compound & theory & remark & result \\
\hline
cubic La$_2$O$_3$(110)/cubic GaP(110) & r2SCAN+rVV10 & - & work of separation (WoS) 1.41 J/m^2; minimum distance across the interface d$_{min}$ 1.91 angstrom; interface dipole barrier -3.30 eV \\
Y(0001) on B-ended ScB2(0001) (aluminium diboride structure) & r2SCAN+rVV10 & - & interfacial cleavage energy 5.23 J/m^2; work of adhesion (limited to the metal's work of cohesion) 2.42 J/m^2; Young's contact angle 0 °; interface spacing 1.86 angstrom \\
Pnma SrGd2O4(001) on Fm-3m CaO(100) & r2SCAN+rVV10 & - & work of separation (WoS) 1.23 J/m^2; minimum distance across the interface d$_{min}$ 2.36 angstrom; interface dipole barrier 0.85 eV \\
cubic TaRuSb(110)/cubic SrO(100) & r2SCAN+rVV10 & - & work of separation (WoS) 1.18 J/m^2; minimum distance across the interface d$_{min}$ 1.96 angstrom; interface dipole barrier 3.16 eV \\
hexagonal RhTe(10$\bar{1}$0)/tetragonal CuAlSe$_2$(110) & r2SCAN+rVV10 & this method failed a lab check: work of separation & work of separation (WoS) 0.71 J/m^2 \\
hexagonal Ti(0001)/cubic YB$_6$(111) & r2SCAN+rVV10 & - & work of separation (WoS) 4.44 J/m^2; minimum distance across the interface d$_{min}$ 2.39 angstrom; work function of Ti minus that of YB$_6$ 0.517 eV \\
cubic Mo(110)/monoclinic Al$_2$O$_3$(100), lattice match 2 & r2SCAN+rVV10 & this method failed a lab check: work of separation & work of separation (WoS) 0.942 J/m^2 \\
orthorhombic CaSnO$_3$(010)/tetragonal ZnGeP$_2$(100) & r2SCAN+rVV10 & - & work of separation (WoS) 1.36 J/m^2; minimum distance across the interface d$_{min}$ 1.87 angstrom; interface dipole barrier 0.138 eV \\